Compound & Space group & System & Theory & Result \\
\hline
Na3UCl7 & P1 & - & r2SCAN+U & Js 0.079 T \\
YbPb & P4/mmm & (100)-oriented surface, terminated by half a layer of Pb, with Yb beneath & r²SCAN & work function φ 4.4 eV \\